Calculated properties

At the r2SCAN+rVV10 level, Ti2SbSe2 (space group R-3m, No. 166) shows a layer thickness between outermost nuclei of 6.60 Å, a layer strain when freed of 0.0 %, a layer spacing in the crystal of 9.62 Å and a shortest contact between layers of 3.71 Å.

According to r2SCAN+U+rVV10, Sr3Fe2O5Br2 (space group I4/mmm) has a layer thickness between outermost nuclei of 10.25 Å, a layer strain when freed of -0.3 %, a layer spacing in the crystal of 12.67 Å and a shortest contact between layers of 3.78 Å.